When Y$_2$MnO$_4$ [I4/mmm, tetragonal] is calculated with r2SCAN+U, the volumetric mass density is 5.44 g/cm^3 and the formation energy ΔE$_{cp}$ relative to the most competing phases is 181 meV/atom.
When Na$_2$ZnS$_2$ [Ibam, orthorhombic] (temperature: 300, bands: hse06, carriers: holes, doping: 19) is calculated with derived from HSE06 and from r2SCAN's bands fitted to HSE06's (with spin-orbit coupling), the calculated band gap in the presence of spin-orbit coupling is 3.47 eV.
When ZrMn$_2$ [P6$_3$/mmc, hexagonal] is calculated with r2SCAN meta-GGA, the magnetic moment per atom is 0.00 μB/atom.
When Cs$_2$PbF$_6$ [Fm-3m, cubic] is calculated with r2SCANh, the calculated E$_{gap}$ is 5.69 eV.
When Sc3CrO6 [R-3] is calculated with r2SCAN+U, the mean atomic volume is 11.4 Å^3/atom.
We ran r2SCAN meta-GGA on V3S4 [P63/m] (no spin) and found that its enthalpy of formation is -1.16 eV/atom.
We ran DFT-LDA on PbSnSe$_2$ [R-3m, rhombohedral] and found that its mean atomic volume is 27.2 Å^3/atom.
We ran DFT (PBEsol) on AlNbCO [P3m1, trigonal] (on the lattice of AlNbCN) and found that its resistivity–mean free path product in the basal plane is 35.54 10⁻¹⁶ Ω m² and its out-of-plane (c-axis) ρλ product is 26.87 10⁻¹⁶ Ω m².
When OsBe$_5$ [F-43m, cubic] is calculated with r2SCAN meta-GGA, the volumetric mass density is 7.41 g/cm^3, the formation energy ΔE$_{cp}$ relative to the most competing phases is 110 meV/atom, the E$_{coh}$ is 4.70 eV/atom and the DOS at the Fermi level is 0.55 per eV per atom.
We ran Boltzmann equation in PET-MAD (on a structure that the potential relaxed and DFT didn't) on NaS [Pmmn] (temperature: 300) and found that its phonon MFP at 50% of cumulative κ$_L$ at room temperature from the Boltzmann transport equation with an MLIP is 8.6 nm.
When Sc$_3$RhC$_4$ [Immm, orthorhombic] is calculated with r2SCAN+rVV10, the enthalpy of formation is -0.64 eV/atom.
When a chlorine substitutional on oxygen ($\mathrm{Cl_{O}}$) (1-fold site) in grattarolaite (Fe$_3$PO$_7$) (1 in 21) is calculated with DFT (PBEsol) (remark: not the ground state), the total spin moment per cell is 44 μB and the maximum atom-resolved spin moment is 4.009 μB.